{"formula": "AlB2-type Ga2Ca", "xc": "r²SCAN", "unit cell volume [Å³]": 68.46, "number of atoms in the cell": 3, "volume per atom [Å³]": 22.82}
{"formula": "HgMnRbCsF6", "sg": "P42/mmc", "xc": "GGA-PBEsol", "remark": "doubtful", "cell volume V [Å³]": 341.4, "number of atoms in the cell": 20}